crystal & symmetry & method & result & experiment \\
\hline
Rb3AuBr6 & Immm & r2SCAN+rVV10 shifted to the HSE06 gap & n (E ∥ a, λ = 589 nm) 1.44; refractive index nb at 589 nm 3.43; refractive index nc at 589 nm 3.25 & - \\
Cs₄B₂O₅ & Cm, #8 & r2SCAN shifted to the HSE06 gap & n(589 nm) at 13° from the a axis 1.66; principal index of refraction at λ = 589 nm with vibration direction 27° from c 1.67; refractive index nb at 589 nm 1.69 & - \\
BaFe4Ti2O11 & C2/c & r2SCAN+U shifted to the HSE06 gap & refractive index (589 nm, nearly ⊥ ab plane) 2.28; refractive index nb at 589 nm 2.46; n(589 nm) at 7° from the a axis 2.47 & - \\
Y₂S₂BrCl & Pmm2, #25 & r2SCAN+rVV10 shifted to the HSE06 gap & n (E ∥ a, λ = 589 nm) 2.17; refractive index nb at 589 nm 2.25; refractive index nc at 589 nm 2.08 & - \\
BaCr(BO₃)₂ & P-1, #2 & r2SCAN+U shifted to the HSE06 gap & n(589 nm) at 38° from the a axis 1.97; principal index of refraction at λ = 589 nm with vibration direction 37° from c 2.25; 589 nm refractive index along an indicatrix axis inclined at 31° to b 2.75 & - \\
Cs₂V₂O₅ & C2/m, #12 & r2SCAN+U shifted to the HSE06 gap & refractive index nb at 589 nm 1.97; refractive index along a* (λ = 589 nm) 1.98; refractive index nc at 589 nm 2.02 & - \\
NiTeO₄ & Imma, #74 & r2SCAN+U shifted to the HSE06 gap & n (E ∥ a, λ = 589 nm) 1.88; refractive index nb at 589 nm 1.98; refractive index nc at 589 nm 2.00 & - \\
AcRh(AsO₄)₂ & C2/m, #12 & r2SCAN shifted to the HSE06 gap & refractive index nb at 589 nm 1.92; n (E ∥ a, λ = 589 nm) 1.93; refractive index at 589 nm normal to the ab plane 1.99 & - \\
CuNiSbSe₃ & P2₁2₁2₁, #19 & r2SCAN shifted to the HSE06 gap & n (E ∥ a, λ = 589 nm) 4.01; refractive index nb at 589 nm 4.52; refractive index nc at 589 nm 4.84 & - \\
La₂ZnHfO₆ & R-3, #148 & r2SCAN shifted to the HSE06 gap & refractive index for 589 nm light polarised normal to the c axis 2.10; refractive index nc at 589 nm 2.01 & - \\
vanadium(III) sulfate & C2/c, #15 & r2SCAN+U shifted to the HSE06 gap & n(589 nm) at 41° from the a axis 1.77; principal index of refraction at λ = 589 nm with vibration direction 18° from c 1.84; refractive index nb at 589 nm 1.86 & - \\
RbCaCuH₄ & P2₁/m, #11 & r2SCAN shifted to the HSE06 gap & refractive index (589 nm, nearly ⊥ ab plane) 1.94; refractive index nb at 589 nm 2.00; n(589 nm) at 8° from the a axis 2.01 & - \\
NaPuCl4 & P4/mmm & r2SCAN+rVV10 shifted to the HSE06 gap & refractive index for 589 nm light polarised normal to the c axis 1.79; refractive index nc at 589 nm 1.76 & - \\
Ce4O4Br3Cl & Amm2 & r2SCAN+rVV10 shifted to the HSE06 gap & n (E ∥ a, λ = 589 nm) 2.00; refractive index nb at 589 nm 1.99; refractive index nc at 589 nm 1.95 & - \\
sulfur & C2, #5 & r2SCAN+rVV10 shifted to the HSE06 gap & refractive index nb at 589 nm 2.13; refractive index along a* (λ = 589 nm) 2.19; refractive index nc at 589 nm 2.92 & S (Fddd): refractive index 2.038 (native sulphur); S (orthorhombic, Fddd): refractive index 2.04 (at 589 nm) \\
C₆H₅O₃N & P2₁, #4 & r2SCAN+rVV10 shifted to the HSE06 gap & n(589 nm) at 21° from the a axis 1.59; refractive index nb at 589 nm 1.99; principal index of refraction at λ = 589 nm with vibration direction 14° from c 2.00 & - \\
FrRbAt2O6 & Pm & r2SCAN shifted to the HSE06 gap & refractive index nc at 589 nm 2.14; n (E ∥ a, λ = 589 nm) 2.25; refractive index nb at 589 nm 2.28 & - \\
AcIrF₇ & P2₁, #4 & r2SCAN shifted to the HSE06 gap & refractive index nb at 589 nm 1.72; n(589 nm) at 15° from the a axis 1.73; principal index of refraction at λ = 589 nm with vibration direction 25° from c 1.85 & - \\
C₁₃H₁₄N₂ & P-1, #2 & r2SCAN+rVV10 shifted to the HSE06 gap & n(589 nm) at 40° from the a axis 1.62; 589 nm refractive index along an indicatrix axis inclined at 45° to b 1.86; principal index of refraction at λ = 589 nm with vibration direction 11° from c 2.04 & - \\
marsturite (NaCaMn₃Si₅O₁₄(OH)) & - & r2SCAN+U shifted to the HSE06 gap & n(589 nm) at 27° from the a axis 1.69; principal index of refraction at λ = 589 nm with vibration direction 34° from c 1.69; principal index of refraction at λ = 589 nm with vibration direction 56° from c 1.71 & - \\
Zn₂MnWO₆ & R3, #146 & r2SCAN+U shifted to the HSE06 gap & refractive index for 589 nm light polarised normal to the c axis 2.37; refractive index nc at 589 nm 2.31 & - \\
Al2Ge2O7 & C2/c & r2SCAN shifted to the HSE06 gap & index of refraction at 589 nm approximately perpendicular to the bc-plane 1.69; principal index of refraction at λ = 589 nm with vibration direction 8° from c 1.70; refractive index nb at 589 nm 1.70 & - \\
Ac₂NBr₃ & Ibam, #72 & r2SCAN+rVV10 shifted to the HSE06 gap & n (E ∥ a, λ = 589 nm) 2.12; refractive index nb at 589 nm 2.11; refractive index nc at 589 nm 2.15 & - \\
MnGeS₃ & P2₁/c, #14 & r2SCAN+rVV10 shifted to the HSE06 gap & refractive index nb at 589 nm 2.39; n(589 nm) at 12° from the a axis 2.39; principal index of refraction at λ = 589 nm with vibration direction 15° from c 2.42 & - \\